| Compound | Symmetry | Case | Functional | Remark | Result |
|---|---|---|---|---|---|
| C8H6Br2CdN4 | Cmcm | - | r2SCAN + SOC | - | valence-band spin splitting Δv 0.00 meV; linear-in-k valence-band spin-splitting parameter 0.00 eV Å; conduction band spin-splitting energy 0.00 meV; CB spin-splitting coefficient α 0.00 eV Å |
| cubic Ca (111)/cubic PrH2 (111) | - | - | r2SCAN+rVV10 | - | interface separation energy 1.21 J/m^2; d_min (film–substrate) 2.33 angstrom; contact potential difference 0.253 eV |
| AgTe3 | I4/mmm, #139 | - | r2SCAN+rVV10 | - | imaginary part of the interband dielectric function at 0.5 eV 67; imaginary part of the interband dielectric function at 0.75 eV 20; imaginary part of the interband dielectric function at 1 eV 22; imaginary part of the interband dielectric function at 1.25 eV 23; imaginary part of the interband dielectric function at 1.5 eV 25; imaginary part of the interband dielectric function at 2 eV 24 |
| Pd2BaSi | P6_3/mmc, #194 | lattice fixed to that of BaCu2Si | r2SCAN | - | avg. NN distance rNN 2.680 angstrom; average of the 6 shortest interatomic distances from the Pd site 2.571 angstrom |
| YGdCs2Te4 | P-3m1, #164 | - | r2SCAN+rVV10 | - | VB1–VB2 splitting in the spin channel of the VBM 0.00 eV |
| Ga2FeSe4 | P-42m, #111 | - | r2SCAN+SOC | not the ground state | net magnetization 0.57 Bohr magnetons per atom |
| CaB4S7 | Pmn2_1, #31 | - | r2SCAN | - | mean force-constant self-term for Ca 32 N/m; mean force-constant self-term for B 248 N/m; mean force-constant self-term for S 223 N/m |
| In3Ir2Zr3 | P-62m, #189 | - | r2SCAN | - | occupation n_4d per Zr atom 3.0; centre of gravity of the occupied Zr 4d states with respect to the Fermi energy -2.70 eV; occupation n_5d per Ir atom 8.0; centre of gravity of the occupied Ir 5d states with respect to the Fermi energy -3.20 eV; occupation n_5s per In atom 1.1; centre of gravity of the occupied In 5s states with respect to the Fermi energy -6.20 eV |